{"compound": "tetragonal LaTiNiAs2", "space_group": "#119", "method": "PBEsol", "conventional cell volume [Å³]": 187.3, "number of atoms in the cell": 10, "volume per atom [Å³]": 18.73}
{"compound": "orthorhombic V11Mo", "space_group": "#71", "method": "HSE12s", "remark": "doubtful: it relaxed to a cell whose proportions differ from the given one's by over 8%", "conventional cell volume (Z = 2) [Å³]": 317.0}
{"compound": "orthorhombic WMoPt2", "space_group": "#47", "method": "rev-vdW-DF2", "conventional cell volume [Å³]": 60.98, "number of formula units Z": 1, "volume per atom [Å³]": 15.25}
{"compound": "MnFePdNiPt4", "space_group": "Amm2", "method": "PBE", "conventional cell volume [Å³]": 230.9, "number of atoms in the cell": 16}
{"compound": "tetragonal TlAsGe2N4", "space_group": "#82", "method": "PBEsol", "conventional cell volume [Å³]": 220.5, "number of formula units Z": 2}
{"compound": "orthorhombic Sc2ZrO4F2", "space_group": "#61", "method": "r²SCAN+rVV10", "conventional cell volume [Å³]": 399.2, "number of atoms in the cell": 36, "volume per atom [Å³]": 11.09}
{"compound": "triclinic Cs5Na13(BO3)6", "space_group": "#1", "method": "r2SCAN", "conventional cell volume (42 atoms) [Å³]": 596.0}
{"compound": "zincblende scandium nitride", "method": "r2SCAN", "conventional cell volume (Z = 4) [Å³]": 115.6}
{"compound": "OsIr", "space_group": "Pmma", "method": "PBE", "conventional cell volume [Å³]": 57.52, "number of formula units Z": 2, "volume per atom [Å³]": 14.38}
{"compound": "HgGa5", "space_group": "P-6m2", "method": "PET-MAD-S 1.6 (machine-learned potential)", "conventional cell volume (6 atoms) [Å³]": 115.7}
{"compound": "tetragonal TlAl4As3S2", "space_group": "#115", "method": "r²SCAN+rVV10", "conventional cell volume (Z = 2) [Å³]": 458.6, "volume per atom [Å³]": 22.93}
{"compound": "Ga4SnS7", "space_group": "Pc", "method": "PBEsol", "conventional cell volume [Å³]": 546.2, "number of formula units Z": 2}
{"compound": "tetragonal CaBeO2", "space_group": "#122", "method": "r2SCAN", "conventional cell volume (16 atoms) [Å³]": 161.8}
{"compound": "monoclinic PNO2Br6", "space_group": "#12", "method": "LDA", "conventional cell volume [Å³]": 450.5, "number of formula units Z": 2, "volume per atom [Å³]": 22.53}
{"compound": "cubic TiNb", "space_group": "#227", "method": "PBEsol", "conventional cell volume (16 atoms) [Å³]": 272.0}
{"compound": "monoclinic C5H3ClCuN2O2", "space_group": "#7", "method": "r²SCAN+rVV10", "conventional cell volume [Å³]": 655.2, "number of atoms in the cell": 56, "volume per atom [Å³]": 11.70}
{"compound": "tetragonal Cs2MnBr5", "space_group": "#123", "method": "r²SCAN+rVV10", "conventional cell volume (Z = 1) [Å³]": 294.8}
{"compound": "WMoSe3Te", "space_group": "P3m1", "method": "r²SCAN+D3(BJ)", "conventional cell volume [Å³]": 129.8, "number of atoms in the cell": 6}
{"compound": "monoclinic Sc2SnS4", "space_group": "#12", "method": "r2SCAN", "conventional cell volume [Å³]": 329.2, "number of atoms in the cell": 14}
{"compound": "monoclinic C4Br2F6Te", "space_group": "#15", "method": "r²SCAN+D4", "conventional cell volume (52 atoms) [Å³]": 958.3}
{"compound": "orthorhombic ZrSnO4", "space_group": "#65", "method": "LDA", "conventional cell volume [Å³]": 147.2, "number of atoms in the cell": 12, "volume per atom [Å³]": 12.27}
{"compound": "zincblende gallium phosphide", "space_group": "#216", "method": "WC", "conventional cell volume (Z = 4) [Å³]": 164.8}
{"compound": "KIrS2", "space_group": "R3m", "method": "PBEsol+SOC", "conventional cell volume (hexagonal axes) [Å³]": 237.1, "number of atoms in the cell": 12, "volume per atom [Å³]": 19.76}
{"compound": "bcc vanadium", "method": "r2SCAN", "conventional cell volume (2 atoms) [Å³]": 26.58}